DFT results

When tetragonal strontium copper palladium phosphide Sr2CuPd3P4 (space group P-4m2, No. 115) is calculated with r2SCAN, the volume of the conventional unit cell (Z = 1) is 179.3 Å³.
We ran r2SCAN+rVV10 on cubic magnesium mercury titanium sulfide Mg3Hg12TiS16 (space group I-43m, No. 217) and found that its cell volume V (64 atoms) is 1590 Å³ and its volume per atom is 24.84 Å³.
When In4Al3GaN8 (space group Pm) is calculated with LDA, the unit-cell volume is 203.5 Å³ and the number of formula units Z is 1.
When BaFe2P2I2 (space group Immm) is calculated with MACE-MPA-0 (machine-learned potential) (remark: doubtful: it relaxed to a cell whose proportions differ from the given one's by over 8%), the cell volume is 422.7 Å³ and the number of formula units Z is 2.
When tetragonal VBO4 (space group I-4, No. 82) is calculated with r2SCAN, the unit cell volume (12 atoms) is 168.0 Å³.
When Nb3AlB8 (space group P6/mmm) is calculated with r2SCAN, the unit cell volume (Z = 1) is 109.1 Å³ and the volume per atom is 9.090 Å³.
We ran SCAN on cubic hafnium zirconium carbide HfZr3C (space group Pm-3m, No. 221) and found that its unit cell volume is 97.26 Å³ and its number of formula units Z is 1.
We ran PBEsol on orthorhombic titanium tantalum palladium silicide Ti2TaPd3Si3 (space group Amm2, No. 38) and found that its cell volume V (18 atoms) is 262.8 Å³.
We ran rev-vdW-DF2 on monoclinic ZrTiSSe3 (space group Pm, No. 6) and found that its volume of the conventional unit cell is 136.0 Å³ and its number of formula units Z is 1.
We ran r2SCAN on orthorhombic Ce-Mn-Al compound CeMnAl2 (space group Cmcm, No. 63) and found that its volume of the conventional unit cell (16 atoms) is 290.9 Å³.
We ran PBE+D3(BJ) on rhombohedral lead zinc sulfide Pb3ZnS4 (space group R-3m, No. 166) and found that its volume of the conventional unit cell (hexagonal axes, Z = 3) is 559.9 Å³.
When monoclinic Pd-Pb compound Pd7Pb8 (space group P2/m, No. 10) is calculated with r2SCAN, the volume of the conventional unit cell (15 atoms) is 333.6 Å³.
We ran PBE on marcasite-type RuAs2 (space group Pnnm) and found that its cell volume V (Z = 2) is 103.0 Å³ and its volume per atom is 17.16 Å³.
We ran r2SCAN+U+rVV10 on monoclinic lead titanium oxide Pb3TiO4 (space group Cm, No. 8) and found that its unit cell volume (48 atoms) is 827.5 Å³.
We ran r2SCAN on hexagonal strontium iron oxide SrFe2O6 (space group P6_3/mcm, No. 193) (remark: not the ground state) and found that its conventional cell volume is 223.2 Å³ and its number of formula units Z is 2.
When VRe4B3 (space group I4/mcm) is calculated with PBEsol, the unit cell volume is 344.6 Å³ and the number of atoms in the cell is 32.
When rhombohedral Hf-Ti-Ir compound Hf2Ti3Ir (space group R-3m, No. 166) is calculated with SevenNet-0 (machine-learned potential), the unit cell volume (hexagonal axes) is 328.1 Å³ and the number of formula units Z is 3.
When trigonal Hg4SSeTe2 (space group P3m1, No. 156) is calculated with r2SCAN, the cell volume is 252.5 Å³, the number of formula units Z is 1 and the volume per atom is 31.57 Å³.
We ran PET-MAD-S 1.6 (machine-learned potential) on orthorhombic calcium silver gold phosphide Ca4AgAu3P4 (space group Imm2, No. 44) and found that its unit cell volume is 501.2 Å³ and its number of atoms in the cell is 24.
We ran r2SCAN on monoclinic Cs2HgTe2O6 (space group C2/m, No. 12) and found that its volume of the unit cell (22 atoms) is 470.4 Å³ and its volume per atom is 21.38 Å³.
When tetragonal Ir-Rh-Al compound IrRh4Al5 (space group P4/m, No. 83) is calculated with r2SCAN, the unit cell volume is 132.4 Å³ and the number of atoms in the cell is 10.
We ran HSEsol on cubic Pd-Zr-Ga compound Pd2ZrGa (space group Fm-3m, No. 225) and found that its unit cell volume (16 atoms) is 256.5 Å³.
We ran r2SCAN+rVV10 on rhombohedral Sn3BO3F3 (space group R3, No. 146) and found that its volume of the unit cell (hexagonal axes) is 467.7 Å³ and its number of formula units Z is 3.
When kagome Fe3Sn2 (space group R-3m) is calculated with rVV10, the conventional cell volume (hexagonal axes) is 495.0 Å³, the number of atoms in the cell is 30 and the volume per atom is 16.50 Å³.